Simulation summary

We ran r2SCAN+rVV10 on α-NaFeO2-type KBiSe<sub>2</sub> and found that its cell volume (hexagonal axes) is 359.8 Å³ and its number of atoms in the cell is 12. We ran DFT-PBEsol on Pt<sub>4</sub>SiH<sub>2</sub> in P4/mmm, tetragonal and found that its cell volume is 93.80 Å³ and its number of formula units Z is 1. We ran DFT (r2SCAN) on Zn<sub>3</sub>WO<sub>6</sub> in R-3, rhombohedral and found that its cell volume (hexagonal axes) is 663.0 Å³, its number of atoms in the cell is 60 and its volume per atom is 11.05 Å³. We ran DFT-PBEsol on SiGe in R3, rhombohedral and found that its cell volume (hexagonal axes) is 461.6 Å³ and its number of formula units Z is 12. We ran DFT (r2SCAN) on TmCuS<sub>2</sub> in Pnma, orthorhombic and found that its cell volume (Z = 4) is 319.0 Å³ and its volume per atom is 19.94 Å³. We ran optB88-vdW on Cs<sub>2</sub>KLuCl<sub>6</sub> in Fm-3m, cubic and found that its cell volume (Z = 4) is 1339 Å³ and its volume per atom is 33.46 Å³. When RbBr in F-43m is calculated with DFT-PBEsol, the cell volume is 446.9 Å³, the number of atoms in the cell is 8 and the volume per atom is 55.86 Å³. When CdZnO<sub>2</sub> in P3m1, trigonal is calculated with DFT-PBEsol, the cell volume is 111.6 Å³, the number of formula units Z is 2 and the volume per atom is 13.95 Å³. We ran r2SCAN+rVV10 on Ba<sub>2</sub>MgBiAs in Cmc2<sub>1</sub>, orthorhombic and found that its cell volume (20 atoms) is 719.8 Å³. When Zn<sub>2</sub>Mo<sub>3</sub>O<sub>8</sub> in P6<sub>3</sub>mc, hexagonal is calculated with DFT (r2SCAN), the cell volume (Z = 2) is 285.5 Å³ and the volume per atom is 10.98 Å³. We ran DFT-PBEsol on ordered Ga<sub>0.8</sub>Al<sub>0.2</sub>P in Imm2, orthorhombic and found that its cell volume is 403.8 Å³ and its number of atoms in the cell is 20. We ran DFT-PBE on Er<sub>3</sub>O<sub>4</sub>I in Cmcm, orthorhombic and found that its cell volume is 561.3 Å³ and its number of formula units Z is 4. When PdIn<sub>2</sub>SnBi in P3m1, trigonal is calculated with optB88-vdW, the cell volume (Z = 1) is 139.8 Å³. We ran r2SCAN+rVV10 on AuSbTe in C2/c and found that its cell volume is 652.6 Å³ and its number of atoms in the cell is 24. When HgGaAlTe<sub>4</sub> in I-4, tetragonal is calculated with DFT-PBEsol, the cell volume is 441.9 Å³ and the number of formula units Z is 2. We ran hybrid DFT (HSE06) on Pb<sub>7</sub>SnSe<sub>8</sub> in Fm-3m, cubic and found that its cell volume is 1862 Å³, its number of formula units Z is 4 and its volume per atom is 29.09 Å³.